[r2SCAN+rVV10] AgTaO3 [R-3c]: unit-cell volume (hexagonal axes) = 360.0 Å³, number of formula units Z = 6
[rev-vdW-DF2] orthorhombic Ga7InN8 [Cmm2, No. 35]: unit-cell volume = 381.0 Å³, number of formula units Z = 2
[MACE-MPA-0 (machine-learned potential)] rhombohedral bismuth iron oxide [R3c, No. 161]: unit-cell volume (hexagonal axes, Z = 6) = 394.0 Å³
[SevenNet-l3i5 (machine-learned potential)] cubic ScAl3N4 [P-43m, No. 215]: unit-cell volume = 92.42 Å³, number of atoms in the cell = 8
[r2SCAN meta-GGA] TiFeRuGe [F-43m]: unit-cell volume (Z = 4) = 206.1 Å³
[HISS] Nb4Mn4Ni4Tl3Ga [P-43m] (remark: not the ground state; doubtful): unit-cell volume = 262.3 Å³, number of formula units Z = 1
[rev-vdW-DF2] tetragonal tungsten silicide [I4/mmm, No. 139]: unit-cell volume = 82.19 Å³, number of formula units Z = 2, volume per atom = 13.70 Å³
[MACE-MPA-0 (machine-learned potential)] tetragonal AlCuNiTi [P4mm, No. 99]: unit-cell volume (Z = 1) = 53.44 Å³
[r2SCAN+rVV10] tetragonal ScC3Bi4 [P4/mmm, No. 123]: unit-cell volume = 210.9 Å³, number of formula units Z = 1
[DFT (PBEsol)] monoclinic ZrHfSi2O8 [Pm, No. 6]: unit-cell volume = 127.7 Å³, number of formula units Z = 1
[r2SCAN+SOC] CrB-type scandium monosilicide: unit-cell volume = 144.7 Å³, number of atoms in the cell = 8
[SCAN] orthorhombic Ti2GeSi [Amm2, No. 38]: unit-cell volume = 137.6 Å³, number of formula units Z = 2
[PET-OMat-S (machine-learned potential)] tetragonal Au2NiSc3 [P4/mmm, No. 123]: unit-cell volume = 110.5 Å³, number of formula units Z = 1, volume per atom = 18.42 Å³
[revTPSS] OsTe2 [Pa-3]: unit-cell volume = 261.5 Å³, number of atoms in the cell = 12
[HSE06+D3] AuSbS2 [Pm]: unit-cell volume (Z = 1) = 111.6 Å³
[rev-vdW-DF2] alpha-tin(II) oxide [P4/nmm, No. 129]: unit-cell volume = 71.66 Å³, number of atoms in the cell = 4